DFT results

r2SCAN and r2SCAN+rVV10 predicts that Ca2PI (R-3m) has a static dielectric constant ε$_0$ of 11.
r2SCAN+rVV10 predicts that CsAgHgCl$_4$ (P2$_1$/m) has a hull distance of 51 meV atom⁻¹, a cohesive energy of 2.63 eV/atom, a ρ$_{calc}$ of 4.74 g/cm3 and a formation energy E$_f$ calculated with spin–orbit coupling (SOC) of -1.212 eV/atom.
DFT (r2SCAN) predicts that Y$_2$AsS (R$\bar{3}$m) has a band center ε_3p − E$_F$ of occupied S states of -5.33 eV.
HSE06+D3 predicts that AsGaO$_2$S (P4mm) has a ρ$_{calc}$ of 4.969 g/cm3, a mean distance to the closest neighbouring atom of 2.038 Å, a unit-cell edge length a of 3.577 Å, a lattice constant c of 5.452 Å and an average As-site bond length (4 nearest neighbors) of 2.120 Å.